Calculated properties

orthorhombic PbIn₄Te₇ (#31) by the study of doping limits (r²SCAN, against HSE06's band edges) -> n-type doping limit below the conduction-band bottom 0.55 eV
orthorhombic Sr₂LaTa₃O₁₁ (#71) by the study of doping limits (r²SCAN, against HSE06's band edges) -> n-type doping limit below the conduction-band bottom 0.70 eV
orthorhombic SrAgAsO₄ (#63) by the study of doping limits (r²SCAN, against HSE06's band edges) -> n-type doping limit below the conduction-band bottom 1.33 eV
tetragonal Ag₃AsSe₄ (#121) by the study of doping limits (r²SCAN, against HSE06's band edges) -> n-type doping limit below the conduction-band bottom -0.128 eV, p-type doping limit above the valence-band top 0.13 eV